Computed values

[PET-OMat-S (machine-learned potential)] Mn₅Co₉ in P3m1: unit cell volume (Z = 1) = 146.7 Å³
[PBEsol] CdHf in P4/nmm: cell volume V = 82.41 Å³, number of formula units Z = 2
[r2SCAN] Ca3Ga2N4 in C2/c: cell volume V = 491.0 Å³, number of formula units Z = 4
[r²SCAN+rVV10] Zn₄RbAsP₂ in P4/mmm: unit cell volume = 166.8 Å³, number of formula units Z = 1
[HSE06] Cs₂GeP₂ in Ibam: conventional cell volume (20 atoms) = 696.2 Å³, volume per atom = 34.81 Å³
[r2SCAN] Ni₃Ca₂ in Cmce: cell volume V = 354.6 Å³, number of atoms in the cell = 20, volume per atom = 17.73 Å³
[r2SCAN] TaNa₇O₆ in R3: volume of the conventional unit cell (hexagonal axes) = 542.7 Å³, number of formula units Z = 3
[r2SCAN] V₄Sb₂H in I4/mmm: volume of the conventional unit cell (Z = 2) = 220.6 Å³
[PET-OMat-S (machine-learned potential)] nickel in Fm3̄m: conventional cell volume = 43.06 Å³, number of atoms in the cell = 4
[HSE06] Y2CuO2 in I4/mmm: unit cell volume (10 atoms) = 178.0 Å³, volume per atom = 17.80 Å³
[r²SCAN+rVV10] PbCs₆I₈ in R3̄: unit-cell volume (hexagonal axes, 45 atoms) = 2332 Å³
[PBEsol] FeInF₆ in P1̄: cell volume (8 atoms) = 113.8 Å³, volume per atom = 14.22 Å³